Calculations on potassium arsenide (KAs) (P212121, no. 19) with DFT-PBEsol yield a unit cell volume of 491.6 Å³ and a number of formula units Z of 8. With AM05, we obtain for HgAgPS4 (I-4, no. 82) a unit cell volume of 336.9 Å³ and a number of formula units Z of 2. Calculations on lanthanum iridium germanide (LaIrGe3) (I4mm, no. 107) with PET-OMAD-S (machine-learned potential) yield a cell volume (Z = 2) of 194.7 Å³ and a volume per atom of 19.47 Å³. With DFT-PBEsol, we obtain for Na2Mn2AsBi (P4mm) a unit-cell volume of 132.8 Å³ and a number of atoms in the cell of 6. With AM05+U, we obtain for strontium lead titanium oxide (SrPbTi2O6) (Pmm2, no. 25) a unit-cell volume (10 atoms) of 122.7 Å³ and a volume per atom of 12.27 Å³. With PET-OMAD-S (machine-learned potential), we obtain for gold copper sulfide (AuCuS) (Cmcm, no. 63) a unit cell volume (Z = 4) of 213.8 Å³. With DFT-PBEsol, we obtain for Nb5ZrCN5 (P4mm, no. 99) a unit cell volume of 129.8 Å³, a number of atoms in the cell of 12 and a volume per atom of 10.82 Å³. Calculations on tin zinc oxide (Sn3ZnO4) (Pm-3m, no. 221) with SevenNet-l3i5 (machine-learned potential) yield a conventional cell volume of 121.6 Å³ and a number of formula units Z of 1. With PBE+D3(BJ), we obtain for platinum disulfide (P-3m1, no. 164) a unit-cell volume (Z = 1) of 51.84 Å³. Calculations on Al2CTe (I-42d, no. 122) with r²SCAN+rVV10 yield a conventional cell volume of 296.8 Å³ and a number of atoms in the cell of 16. With PET-OMat-S (machine-learned potential), we obtain for cesium indium iodide (CsIn4I5) (R-3m, no. 166) a unit cell volume (hexagonal axes) of 1402 Å³ and a number of atoms in the cell of 30. Calculations on Ga2Cu2SeS3 (C2, no. 5) with r²SCAN+rVV10 yield a unit cell volume of 305.8 Å³ and a number of formula units Z of 2. With PET-MAD-S 1.6+D3(BJ) (machine-learned potential), we obtain for Be8Se5S3 (I-4m2, no. 119) a cell volume of 507.4 Å³ and a number of formula units Z of 2. Calculations on BaLaSc2O6 (Fm-3m) with SevenNet-l3i5 (machine-learned potential) yield a cell volume of 569.3 Å³ and a number of formula units Z of 4. With HSEsol, we obtain for MoSI (F-43m, no. 216) a unit cell volume (48 atoms) of 1079 Å³. With PET-OMat-S (machine-learned potential), we obtain for Rb3SbBr6 (Fm-3m, no. 225) a unit cell volume of 1787 Å³ and a number of atoms in the cell of 40.